We ran r²SCAN on YAgTe2 (P-421m) and found that its average high-frequency dielectric constant ε∞ is 9.70, its orientationally averaged static dielectric constant ε(0) is 17.2, its average polar optical phonon (POP) energy is 21 meV and its average phonon energy is 12 meV. We ran r²SCAN on Si₂BP (I-42d) and found that its average high-frequency dielectric constant ε∞ is 10.32. We ran r²SCAN on BaCuP (P-6m2) and found that its average high-frequency dielectric constant ε∞ is 11.35.